Crystal; Space group; Functional; Remark; Energy of mixing from CsHO and KHO in the Cmc21 structure [meV/atom]
triclinic KCsH2O2; P1; RPA@r²SCAN; doubtful: it includes the strain energy of another functional's geometry; 33.23